DFT results

Task: estimate the r2SCAN result for ScCoB4 (Cmmm).
Answer: unit-cell volume 205.4 Å³ and number of formula units Z 4

Task: estimate the r2SCAN result for Li3PTe2Se2 (Pc).
Answer: unit cell volume (16 atoms) 424.3 Å³ and volume per atom 26.52 Å³

Task: estimate the vdW-DF2 result for YAlCO (P63mc).
Answer: cell volume 112.5 Å³, number of formula units Z 2 and volume per atom 14.06 Å³

Q: What does HSE06 give for K2Al2SeS3 (Cm)?
A: The volume of the unit cell (16 atoms) is 340.6 Å³.